Formula	Symmetry	Case	Method	Remark	Result
baddeleyite-type hafnium(IV) oxide	-	Nb–Ba complex (Nb_Hf–Ba_Hf)	hybrid DFT (HSE06)	the host may rearrange around Ba_Hf–Nb_Hf(+1); the host may rearrange around Ba_Hf(0)	binding energy Eb for Ba_Hf× + Nb_Hf• → (Ba_Hf–Nb_Hf)• (> 0 is attractive) 0.39 eV
monoclinic ZrO2	P21/c	Hf on Zr's site next to interstitial O	PBE0	-	binding energy Eb for Hf_Zr× + O_i•• → (Hf_Zr–O_i)•• (> 0 is attractive) 0.00 eV; binding energy Eb for Hf_Zr× + O_i× → (Hf_Zr–O_i)× (> 0 is attractive) -0.04 eV; binding energy Eb for Hf_Zr× + O_i′′ → (Hf_Zr–O_i)′′ (> 0 is attractive) 0.00 eV
zinc-blende gallium(III) antimonide	F-43m, no. 216	Be–Be complex (Be_Ga–Be_Ga)	DFT (r2SCAN)	-	binding energy Eb for Be_Ga′ + Be_Ga′ → (Be_Ga–Be_Ga)′′ (> 0 is attractive) -0.24 eV
α-Al2O3	R-3c	C on Al's site next to N on O's site	hybrid DFT (HSE06)	-	binding energy Eb for Fermi energy at mid-gap (> 0 is attractive) 2.96 eV; binding energy Eb for neutral defects (> 0 is attractive) 4.78 eV
monoclinic gallium sesquioxide	-	O–S complex (O_i–S_O)	hybrid DFT (HSE06)	-	binding energy Eb for Fermi energy at the conduction band edge (> 0 is attractive) -0.19 eV; binding energy Eb for neutral defects (> 0 is attractive) 1.45 eV
cubic yttrium sesquioxide	Ia-3, no. 206	N–F complex (N_O–F_O)	hybrid DFT (HSE06)	-	binding energy Eb for Fermi energy at mid-gap (> 0 is attractive) 0.39 eV; binding energy Eb for Fermi energy at the conduction band edge (> 0 is attractive) -0.15 eV; binding energy Eb for neutral defects (> 0 is attractive) 3.04 eV
wurtzite gallium mononitride	-	vacancy–Mg complex (V_Ga–Mg_Ga)	DFT (r2SCAN)	Mg_Ga–v_Ga can rearrange into a lower defect	binding energy Eb for Mg_Ga′ + V_Ga× → (Mg_Ga–V_Ga)′ (> 0 is attractive) -0.01 eV; binding energy Eb for Mg_Ga′ + V_Ga′ → (Mg_Ga–V_Ga)′′ (> 0 is attractive) -0.27 eV; binding energy Eb for Mg_Ga′ + V_Ga′′ → (Mg_Ga–V_Ga)′′′ (> 0 is attractive) -0.61 eV
sphalerite-type cadmium(II) telluride	-	In–As complex (In_Cd–As_Te)	hybrid DFT (HSE06)	-	binding energy Eb for Fermi energy at mid-gap (> 0 is attractive) 0.62 eV; binding energy Eb for Fermi energy at the conduction band edge (> 0 is attractive) 0.62 eV; binding energy Eb for neutral defects (> 0 is attractive) 1.97 eV
wurtzite ZnO	P63mc	Mg on Zn's site next to interstitial Li	DFT (r2SCAN)	-	binding energy Eb for Mg_Zn× + Li_i• → (Mg_Zn–Li_i)• (> 0 is attractive) 0.02 eV
4H-SiC	P63mc	P on C's site next to a vacancy of Si	DFT (r2SCAN)	P_C–v_Si(0) can rearrange into a lower defect; P_C–v_Si can rearrange into a lower defect; v_Si can rearrange into a lower defect	binding energy Eb for P_C• + V_Si′ → (P_C–V_Si)× (> 0 is attractive) 2.58 eV
diamond cubic Si	Fd-3m	Te on Si's site next to interstitial Si	hybrid DFT (HSE06)	the host may rearrange around Te_Si–Si_i(0)	binding energy Eb for Te_Si× + Si_i× → (Te_Si–Si_i)× (> 0 is attractive) 2.29 eV
α-quartz silicon(IV) oxide	-	N–N complex (N_O–N_O)	hybrid DFT (HSE06)	-	binding energy Eb for N_O× + N_O• → (N_O–N_O)• (> 0 is attractive) 2.25 eV; binding energy Eb for N_O′ + N_O× → (N_O–N_O)′ (> 0 is attractive) 0.29 eV; binding energy Eb for N_O′ + N_O′ → (N_O–N_O)′′ (> 0 is attractive) -0.84 eV
ordered Hf0.5Zr0.5O2	Pc, no. 7	Y–Sr complex (Y_Zr–Sr_Hf), ordered alloy structure	hybrid DFT (HSE06)	-	binding energy Eb for Fermi energy at mid-gap (> 0 is attractive) -0.25 eV; binding energy Eb for Fermi energy at the conduction band edge (> 0 is attractive) -0.25 eV
cubic gallium monoarsenide	-	Sn–Mg complex (Sn_Ga–Mg_Ga)	DFT (r2SCAN)	-	binding energy Eb for Mg_Ga′ + Sn_Ga• → (Mg_Ga–Sn_Ga)× (> 0 is attractive) 0.27 eV
InGaZnO4	P2/m	F on O's site next to W on In's site, an ordered alloy	DFT (r2SCAN)	F_O–W_In(+4) may not be converged; W_In(+3) may not be converged	binding energy Eb for F_O• + W_In••• → (F_O–W_In)•••• (> 0 is attractive) -0.90 eV
diamond-cubic Ge	Fd-3m	As on Ge's site next to N on Ge's site	DFT (r2SCAN)	-	binding energy Eb for As_Ge• + N_Ge′ → (As_Ge–N_Ge)× (> 0 is attractive) 1.14 eV
bixbyite scandium sesquioxide	-	H–Zr complex (H_i–Zr_Sc)	DFT (r2SCAN)	-	binding energy Eb for Zr_Sc• + H_i• → (Zr_Sc–H_i)•• (> 0 is attractive) -0.21 eV; binding energy Eb for Zr_Sc• + H_i′ → (Zr_Sc–H_i)× (> 0 is attractive) 0.45 eV; binding energy Eb for Zr_Sc′ + H_i′ → (Zr_Sc–H_i)′′ (> 0 is attractive) -0.06 eV
hafnon (hafnium(IV) silicate)	-	La–F complex (La_Hf–F_O)	PBE0	-	binding energy Eb for F_O• + La_Hf× → (F_O–La_Hf)• (> 0 is attractive) 0.40 eV; binding energy Eb for F_O• + La_Hf′ → (F_O–La_Hf)× (> 0 is attractive) 0.66 eV
β-trisilicon tetranitride	-	Hf–C complex (Hf_Si–C_N)	DFT (r2SCAN)	-	binding energy Eb for C_N• + Hf_Si× → (C_N–Hf_Si)• (> 0 is attractive) -0.42 eV; binding energy Eb for C_N× + Hf_Si× → (C_N–Hf_Si)× (> 0 is attractive) -0.56 eV; binding energy Eb for C_N′ + Hf_Si× → (C_N–Hf_Si)′ (> 0 is attractive) -0.27 eV
zinc-blende GaP	F-43m	N on P's site next to a vacancy of P	hybrid DFT (HSE06)	N_P–v_P can rearrange into a lower defect; v_P can rearrange into a lower defect	binding energy Eb for Fermi energy at the valence band edge (> 0 is attractive) 0.17 eV; binding energy Eb for Fermi energy at mid-gap (> 0 is attractive) 0.14 eV; binding energy Eb for neutral defects (> 0 is attractive) 0.24 eV
zinc-blende indium monophosphide	F-43m, no. 216	vacancy–Cd complex (V_In–Cd_In)	hybrid DFT (HSE06)	Cd_In–v_In(0) can rearrange into a lower defect; the host may rearrange around Cd_In–v_In(0); Cd_In–v_In can rearrange into a lower defect; v_In(0) can rearrange into a lower defect; the host may rearrange around v_In(0); v_In can rearrange into a lower defect	binding energy Eb for Cd_In′ + V_In× + h⁺ → (Cd_In–V_In)× (> 0 is attractive) 2.06 eV